Simulation summary

Formula	Space group	Functional	Result
Ni2MnIn	#139	r²SCAN	absorptive part of the interband relative permittivity at 3 eV 9.4; absorptive part of the interband relative permittivity at 5 eV 6.2
V5WRu4	#123	r²SCAN	absorptive part of the interband relative permittivity at 0.5 eV 75; absorptive part of the interband relative permittivity at 0.75 eV 43; absorptive part of the interband relative permittivity at 1 eV 41; absorptive part of the interband relative permittivity at 1.25 eV 42; absorptive part of the interband relative permittivity at 1.5 eV 36; absorptive part of the interband relative permittivity at 2 eV 34
ScRuSn2	I4/mmm	r²SCAN	absorptive part of the interband relative permittivity at 3 eV 17; absorptive part of the interband relative permittivity at 5 eV 7.2
CaLa2Au6	P6/mmm	r²SCAN	absorptive part of the interband relative permittivity at 0.5 eV 53; absorptive part of the interband relative permittivity at 0.75 eV 41; absorptive part of the interband relative permittivity at 1 eV 25; absorptive part of the interband relative permittivity at 1.25 eV 18; absorptive part of the interband relative permittivity at 1.5 eV 16; absorptive part of the interband relative permittivity at 2 eV 8.5
rhodium germanide	#14	r²SCAN	absorptive part of the interband relative permittivity at 0.5 eV 16; absorptive part of the interband relative permittivity at 0.75 eV 40; absorptive part of the interband relative permittivity at 1 eV 34; absorptive part of the interband relative permittivity at 1.25 eV 33; absorptive part of the interband relative permittivity at 1.5 eV 26; absorptive part of the interband relative permittivity at 2 eV 21
Ca4AuBi	#11	r²SCAN	absorptive part of the interband relative permittivity at 0.5 eV 42; absorptive part of the interband relative permittivity at 0.75 eV 33; absorptive part of the interband relative permittivity at 1 eV 23; absorptive part of the interband relative permittivity at 1.25 eV 22; absorptive part of the interband relative permittivity at 1.5 eV 19; absorptive part of the interband relative permittivity at 2 eV 11
ScZrGa	#194	r²SCAN	absorptive part of the interband relative permittivity at 3 eV 13; absorptive part of the interband relative permittivity at 5 eV 7.9
HfNb2Re3	P4/mmm	r²SCAN	absorptive part of the interband relative permittivity at 3 eV 22; absorptive part of the interband relative permittivity at 5 eV 18
TiMoAuAl	#47	r²SCAN	absorptive part of the interband relative permittivity at 3 eV 19; absorptive part of the interband relative permittivity at 5 eV 8.7
CaAg4Sn12	#204	r²SCAN	absorptive part of the interband relative permittivity at 3 eV 12; absorptive part of the interband relative permittivity at 5 eV 3.8
Sr2NiCu3Ge4	#115	r²SCAN	absorptive part of the interband relative permittivity at 0.5 eV 58; absorptive part of the interband relative permittivity at 0.75 eV 41; absorptive part of the interband relative permittivity at 1 eV 29; absorptive part of the interband relative permittivity at 1.25 eV 28; absorptive part of the interband relative permittivity at 1.5 eV 16; absorptive part of the interband relative permittivity at 2 eV 8.5
W2RuB2	P4/mnc	r²SCAN	absorptive part of the interband relative permittivity at 0.5 eV 78; absorptive part of the interband relative permittivity at 0.75 eV 53; absorptive part of the interband relative permittivity at 1 eV 60; absorptive part of the interband relative permittivity at 1.25 eV 60; absorptive part of the interband relative permittivity at 1.5 eV 51; absorptive part of the interband relative permittivity at 2 eV 36
CaCu8Sb4	#87	r²SCAN	absorptive part of the interband relative permittivity at 3 eV 16; absorptive part of the interband relative permittivity at 5 eV 6.8
Ca2Cu2Ga3	#12	r²SCAN	absorptive part of the interband relative permittivity at 3 eV 10; absorptive part of the interband relative permittivity at 5 eV 5.9
Hf2PdZn16	#160	r²SCAN	absorptive part of the interband relative permittivity at 3 eV 23; absorptive part of the interband relative permittivity at 5 eV 7.8
Ti4ZnSiN2	#187	r²SCAN	absorptive part of the interband relative permittivity at 3 eV 13; absorptive part of the interband relative permittivity at 5 eV 9.5
Mg2PtSi	P63/mmc	r²SCAN	absorptive part of the interband relative permittivity at 3 eV 10; absorptive part of the interband relative permittivity at 5 eV 8.8
HfZrRhIr	#216	r²SCAN	absorptive part of the interband relative permittivity at 3 eV 11; absorptive part of the interband relative permittivity at 5 eV 13
PdAu2Ge4	P2/m	r²SCAN	absorptive part of the interband relative permittivity at 0.5 eV 66; absorptive part of the interband relative permittivity at 0.75 eV 57; absorptive part of the interband relative permittivity at 1 eV 40; absorptive part of the interband relative permittivity at 1.25 eV 33; absorptive part of the interband relative permittivity at 1.5 eV 33; absorptive part of the interband relative permittivity at 2 eV 25
Ta2WRh	#123	r²SCAN	absorptive part of the interband relative permittivity at 0.5 eV 57; absorptive part of the interband relative permittivity at 0.75 eV 44; absorptive part of the interband relative permittivity at 1 eV 37; absorptive part of the interband relative permittivity at 1.25 eV 39; absorptive part of the interband relative permittivity at 1.5 eV 36; absorptive part of the interband relative permittivity at 2 eV 40
Pd5Zn	#65	r²SCAN	absorptive part of the interband relative permittivity at 3 eV 9.8; absorptive part of the interband relative permittivity at 5 eV 5.3
Ca2In4Sn3	#12	r²SCAN	absorptive part of the interband relative permittivity at 3 eV 9.4; absorptive part of the interband relative permittivity at 5 eV 3.8
Sc5Mg2Pd2In	P4/mbm	r²SCAN	absorptive part of the interband relative permittivity at 3 eV 8.6; absorptive part of the interband relative permittivity at 5 eV 11
La3BC2Br2	#62	r²SCAN	absorptive part of the interband relative permittivity at 3 eV 3.9; absorptive part of the interband relative permittivity at 5 eV 5.2